DFT (r2SCAN) gives Ho4Rh7Ge6 (Im-3m) a TCR at 300 K of 0.36 % per K, a ρ(77 K) of 8.1 uOhm cm, a ρ_wire (8 nm, 300 K, best of three axes) of 72 uOhm cm, a current-weighted electron mean free path at 300 K of 5.0 nm, a Drude momentum relaxation time at 300 K of 12 fs and an electronic thermal conductivity from the Wiedemann–Franz law at 300 K of 14 W m-1 K-1.

DFT (r2SCAN) gives GeScZn (P6_3/mmc) a TCR at 300 K of 0.37 % per K, a ρ(77 K) of 4.6 uOhm cm, a ρ_wire (8 nm, 300 K, best of three axes) of 57 uOhm cm, a current-weighted electron mean free path at 300 K of 13 nm, a Drude momentum relaxation time at 300 K of 25 fs and an electronic thermal conductivity from the Wiedemann–Franz law at 300 K of 23 W m-1 K-1.

DFT (r2SCAN) predicts that fluorite-type PtSn2 has a TCR at 300 K of 0.34 % per K, a ρ(77 K) of 2.4 uOhm cm, a ρ_wire (8 nm, 300 K, best of three axes) of 23 uOhm cm, a current-weighted electron mean free path at 300 K of 14 nm, a Drude momentum relaxation time at 300 K of 12 fs and an electronic thermal conductivity from the Wiedemann–Franz law at 300 K of 63 W m-1 K-1.

DFT (r2SCAN) gives CaNiRuB2 (I-4m2) a TCR at 300 K of 0.42 % per K, a ρ(77 K) of 5.1 uOhm cm, a ρ_wire (8 nm, 300 K, best of three axes) of 67 uOhm cm, a current-weighted electron mean free path at 300 K of 13 nm, a Drude momentum relaxation time at 300 K of 27 fs and an electronic thermal conductivity from the Wiedemann–Franz law at 300 K of 16 W m-1 K-1.

DFT (r2SCAN) predicts that AlTi4N3 (P63/mmc) has a TCR at 300 K of 0.46 % per K, a ρ(77 K) of 2.6 uOhm cm, a ρ_wire (8 nm, 300 K, best of three axes) of 100 uOhm cm, a current-weighted electron mean free path at 300 K of 13 nm, a Drude momentum relaxation time at 300 K of 39 fs and an electronic thermal conductivity from the Wiedemann–Franz law at 300 K of 16 W m-1 K-1.

DFT (r2SCAN) predicts that La6Mg23P (Fm-3m) has a TCR at 300 K of 0.36 % per K, a ρ(77 K) of 19 uOhm cm, a current-weighted electron mean free path at 300 K of 4.0 nm, a Drude momentum relaxation time at 300 K of 9.4 fs, an electronic thermal conductivity from the Wiedemann–Franz law at 300 K of 6.5 W m-1 K-1 and a Drude plasma energy of 2.2 eV.

DFT (r2SCAN) predicts that HoIn5Rh (P4/mmm) has a TCR at 300 K of 0.35 % per K, a ρ(77 K) of 2.8 uOhm cm, a ρ_wire (8 nm, 300 K, best of three axes) of 28 uOhm cm, a current-weighted electron mean free path at 300 K of 13 nm, a Drude momentum relaxation time at 300 K of 14 fs and an electronic thermal conductivity from the Wiedemann–Franz law at 300 K of 51 W m-1 K-1.